Calculated properties

[DFT-r2SCAN] CaCu5-type lanthanum pentanickel: unit-cell volume (6 atoms) = 83.88 Å³
[MACE-MPA-0 (machine-learned potential)] luzonite AlGa3As4 (space group #215): unit-cell volume (8 atoms) = 188.8 Å³
[PET-MAD-S 1.6+D3(BJ) (machine-learned potential)] Al2PSb (space group #160): unit-cell volume (hexagonal axes) = 293.1 Å³, number of atoms in the cell = 12
[MACE-MPA-0 (machine-learned potential)] CoZnAsBr (space group #160) (remark: doubtful: it relaxed to a cell whose proportions differ from the given one's by over 8%): unit-cell volume (hexagonal axes, 12 atoms) = 258.4 Å³, volume per atom = 21.54 Å³
[DFT (LDA)] Sn2GePb9 (space group P3m1): unit-cell volume (12 atoms) = 420.2 Å³, volume per atom = 35.02 Å³
[DFT (LDA)] CsNa2P (space group #160): unit-cell volume (hexagonal axes, 12 atoms) = 383.5 Å³, volume per atom = 31.96 Å³
[SevenNet-0 (machine-learned potential)] Zn2Hg4TeSe5 (space group Cm): unit-cell volume = 703.7 Å³, number of atoms in the cell = 24, volume per atom = 29.32 Å³
[DFT (LDA)] VRuO4 (space group #14): unit-cell volume (12 atoms) = 106.6 Å³